Calculated properties

cubic Sr2Rh [Fm-3m, no. 225] / r²SCAN / relative energy of the rutile phase: -12 meV/atom